Simulation summary

Calculations on RbK2Bi2InS6 (P-3m1) with r2SCAN+rVV10 yield a density of 4.70 g/cm³, a decomposition energy ΔEd (compound minus competing phases) of 26 meV atom⁻¹ and a cohesive energy (E_coh) of 3.41 eV/atom.